compound	symmetry	functional	single-crystal elastic constant C44 [GPa]	Poisson's ratio (Voigt–Reuss–Hill average)	longitudinal sound velocity v$_l$ (polycrystalline) [km s⁻¹]	S-wave velocity of the polycrystalline material [km s⁻¹]	elastic Debye temperature θ$_D$ [K]
Ba$_4$O$_{10}$Sn$_3$	I4/mmm	MACE-MPA-0 (machine-learned potential)	58.78	0.261	5.539	3.149	416.9